DFT results

crystal & symmetry & theory & result \\
\hline
Ti$_{2}$IBr$_{2}$Cl & Pmn2$_{1}$, no. 31 & HSE06 & sizes of the largest moments within atomic spheres (Ti) 1.56 μB \\
iron chromite & I4$_{1}$/amd, no. 141 & HSE06 & sizes of the largest moments within atomic spheres (Fe) 3.33 μB; sizes of the largest moments within atomic spheres (Cr) 2.47 μB \\
Na3Li2AlF9 & P-3m1 & HSE06 & sizes of the largest moments within atomic spheres (F) 0.34 μB \\
actinium manganese chromium oxide Ac$_{2}$MnCrO$_{6}$ & Cmmm, no. 65 & HSE06 & sizes of the largest moments within atomic spheres (Mn) 3.26 μB; sizes of the largest moments within atomic spheres (Cr) 2.42 μB \\
MoO(AsO4) & P4/n & HSE06 & sizes of the largest moments within atomic spheres (Mo) 0.41 μB \\
trigonal weberite Na$_{2}$MnCrF$_{7}$ & - & HSE06 & sizes of the largest moments within atomic spheres (Mn) 4.22 μB; sizes of the largest moments within atomic spheres (Cr) 2.44 μB \\
barium nickel molybdenum oxide BaNiMo$_{2}$O$_{8}$ & R$\bar{3}$, no. 148 & HSE06 & sizes of the largest moments within atomic spheres (Ni) 1.72 μB \\
CaMn(SO$_{4}$)$_{2}$ & P$\bar{3}$m1, no. 164 & HSE06 & sizes of the largest moments within atomic spheres (Mn) 4.30 μB \\
potassium lithium vanadium chloride K$_{3}$LiV$_{2}$Cl$_{9}$ & C2/m, no. 12 & HSE06 & sizes of the largest moments within atomic spheres (V) 2.36 μB \\
copper cadmium titanium oxide Cu$_{3}$CdTi$_{4}$O$_{12}$ & Im$\bar{3}$, no. 204 & HSE06 & sizes of the largest moments within atomic spheres (Cu) 0.73 μB \\
chromium(II) orthosilicate & Fddd, no. 70 & HSE06 & sizes of the largest moments within atomic spheres (Cr) 3.02 μB \\
CuSe$_{2}$Br$_{6}$ & P$\bar{1}$, no. 2 & HSE06 & sizes of the largest moments within atomic spheres (Cu) 0.44 μB \\